First-principles data

Formula, Symmetry, Case, Theory, Result
IrP1.5As1.5, "Im-3, cubic", chemically disordered alloy, HSE06, energy separation between the VBM and the lowest conduction band at the P point 0.88 eV; energy separation between the VBM and the lowest conduction band at the H point 1.17 eV
MgSe0.244S0.756, F-43m, random alloy, HSE06, X-point conduction-band edge relative to the top of the valence band 4.55 eV
Cu2ZnSn0.125Ge0.875S4, "I-4, tetragonal", chemically disordered alloy, HSE06, "E_g to the CB edge at the BZ-boundary k-point (0.5, 0.5, 0) 2.00 eV"
Ba0.25Sr0.75WO4, "I41/a, tetragonal", chemically disordered alloy, HSE06, "E_g to the CB edge at the BZ-boundary k-point (0, 0, 1) 6.22 eV; E_c(k ≈ (0.36, 0.54, 0)) − E_VBM 6.32 eV; E_c(k ≈ (0.3, 0.06, 1)) − E_VBM 6.42 eV"
Sn0.375Hf0.625O2, "Pbcn, orthorhombic", chemically disordered alloy, HSE06, "E_c(k ≈ (0.04, 0, 0.16)) − E_VBM 5.26 eV"